Crystal, Space group, Theory, Remark, Result
tetragonal intermetallic RuRhNi2Cu8, I4/mmm, HSE06, another spin order may be lower, total moment μ_tot 3.94 μB per formula unit
LiLaI2, P63/mmc, r2SCAN+rVV10, -, total moment μ_tot 0.00 μB per formula unit
tetragonal intermetallic Ni2PtCo, P4/mmm, HSE06, doubtful: the cell isn't fully relaxed, magnetic moment per formula unit 4.34 μB
orthorhombic intermetallic Ru2IrCo3Ni2, Pmmm, PBEsol+SOC, another spin order may be lower, magnetic moment 5.53 μB/formula unit
Nb2Rh2BiSb, P-4m2, r2SCAN, doubtful; another spin order may be lower, magnetic moment per formula unit 1.99 μB
cubic intermetallic Hf2TcOs, Fm-3m, r2SCAN, -, net moment 0.00 μB/formula unit
monoclinic ytterbium chromium carbide Yb2Cr2C3, C2/m, r2SCAN, -, magnetic moment per formula unit 0.00 μB
trigonal SnSi3O8, P3221, r2SCAN, -, net magnetisation per formula unit 0.00 μB